* Pd (substrate)/Co3/Re5 (cap) strained by +0.5%: PBEsol combined strain energy of the magnetic and cap layers 2.29 J/m2